Simulation summary

ClF·HF (P21, monoclinic) by HSE06+D3 (remark: relaxed again to a c axis 7% longer than its try's) → strongest infrared line in HSE06 2960 cm⁻¹, highest vibration at Γ, without the longitudinal shift, in HSE06 3409 cm⁻¹